When ordered Ti0.5Hf0.5Ga3 (P4/mmm, #123) is calculated with PBEsol+DMFT, the Sommerfeld coefficient γ is 6.100 mJ/(mol K²).
We ran PBEsol+DMFT on CoNi2AuIn2 (P-4m2) (remark: not the ground state) and found that its Sommerfeld coefficient γ is 68.04 mJ/(mol K²).
We ran PBEsol+DMFT on MgCuZn2Se4 (I-42m, #121) and found that its Sommerfeld coefficient γ is 9.856 mJ/(mol K²).
When a (0001)-oriented surface of NbCo2Ni (R-3m, #166) (6.2 Å slab) is calculated with PBEsol+DMFT, the Sommerfeld coefficient γ is 26.048 mJ/(mol K²).